DFT results

hexagonal ScAgGa (P-6m2) / PBEsol / V/N 18 A^3/atom
Ge3Sn2SeTe4 (Imm2), +3% biaxial strain in the (001) plane / PBEsol / V/N 28 A^3/atom
Bi4V2O11 (Cm) / r2SCAN / V/N 14 A^3/atom
trigonal Sc2Ti3N4 (P-3m1) / r2SCAN+rVV10 / V/N 11 A^3/atom
monoclinic Cs3Bi2CuS5 (P2/c) / r2SCANh / V/N 32 A^3/atom
cubic ScOs (Pm-3m) / r2SCAN / V/N 16 A^3/atom
rhombohedral ordered Mg0.8Zn0.2O (R3m) / SevenNet-l3i5 (machine-learned potential) / V/N 12 A^3/atom
cubic TaRhNi4 (F-43m) / PBEsol / V/N 12 A^3/atom
tetragonal ordered Mg0.8Zn0.2 (I4/m) / r2SCAN / V/N 20 A^3/atom
orthorhombic MnRh6In5 (Cmmm) / PBEsol / V/N 16 A^3/atom
rhombohedral KAg2PuCl6 (R-3) / r2SCAN+U / V/N 29 A^3/atom
Al1.75As0.25O3 (R-3c), random alloy / r2SCAN / V/N 9 A^3/atom